DFT results

1. Na2 Pb1 Se2 (P3̄m1, No. 164): GGA-PBEsol conventional cell volume (5 atoms) 134.0 Å³, volume per atom 26.79 Å³
2. I1 Na1 O6 Sr2 (Fm3̄m, No. 225): MACE-MPA-0 (machine-learned potential) cell volume 555.0 Å³, number of atoms in the cell 40, volume per atom 13.87 Å³
3. ZrNbGe (P4/nmm): GGA-PBEsol unit-cell volume 109.3 Å³, number of atoms in the cell 6, volume per atom 18.22 Å³
4. Al3Ga5N8 (I-4m2): r²SCAN unit-cell volume 352.4 Å³, number of formula units Z 2
5. In1 O3 Sc1 (P6₃/mmc, No. 194): PET-OMat-S (machine-learned potential) unit cell volume (10 atoms) 132.2 Å³
6. ordered Sc₀.₅In₀.₅N (C2/m, No. 12): PET-OMAD-S (machine-learned potential) volume of the unit cell (24 atoms) 285.3 Å³
7. monoclinic NbTe₂: r2SCAN+rVV10 conventional cell volume 479.5 Å³, number of formula units Z 6
8. B1 Pt1 (P6₃/mmc, No. 194): r2SCAN+SOC cell volume 43.96 Å³, number of atoms in the cell 4
9. O8 Si3 W1 (Cmmm, No. 65): PET-OMAD-S (machine-learned potential) unit cell volume (Z = 2) 210.2 Å³
10. kotulskite (PdTe): r²SCAN cell volume (4 atoms) 86.96 Å³, volume per atom 21.74 Å³
11. As2 In3 P1 (P3m1, No. 156): LAK volume of the conventional unit cell 173.2 Å³, number of formula units Z 1
12. C2 F14 Li1 P1 (R3, No. 146): r2SCAN+rVV10 cell volume (hexagonal axes) 1950 Å³, number of atoms in the cell 162
13. Cu3 In1 O2 (R3̄m, No. 166): GGA-PBEsol unit cell volume (hexagonal axes) 277.0 Å³, number of formula units Z 3
14. Mg1 Pt4 Zn1 Zr2 (R3̄m, No. 166): GGA-PBEsol volume of the unit cell (hexagonal axes) 398.9 Å³, number of formula units Z 3
15. NiAs-type MnSb: MACE-MPA-0 (machine-learned potential) unit-cell volume 80.74 Å³, number of formula units Z 2
16. Cd1 Pt5 Si1 (P4/mmm, No. 123): PET-OMat-S (machine-learned potential) unit cell volume 113.8 Å³, number of atoms in the cell 7, volume per atom 16.25 Å³
17. B3 Re1 (R3̄m, No. 166): PET-MAD-S 1.6 (machine-learned potential) unit-cell volume (hexagonal axes, 24 atoms) 214.6 Å³
18. GeBr4 (P21/c): MACE-MPA-0+D3(BJ) (machine-learned potential) unit cell volume 711.8 Å³, number of formula units Z 4, volume per atom 35.59 Å³
19. Sc2O (P-3m1): HSE volume of the unit cell (3 atoms) 46.52 Å³
20. Ni1 O5 Si1 V1 (Cc, No. 9): r2SCAN+U unit cell volume 353.3 Å³, number of formula units Z 4, volume per atom 11.04 Å³
21. Al3 O6 Y1 (C2/c, No. 15): r²SCAN unit cell volume (40 atoms) 426.4 Å³
22. B2 ScRh: vdW-DF-cx unit cell volume 32.44 Å³, number of formula units Z 1, volume per atom 16.22 Å³
23. C5 Hf1 Ti3 W1 (R3m, No. 160): GGA-PBEsol unit cell volume (hexagonal axes) 312.5 Å³, number of atoms in the cell 30
24. Ag1 Br6 V2 (P3̄1m, No. 162): r2SCAN+U+rVV10 cell volume 231.8 Å³, number of atoms in the cell 9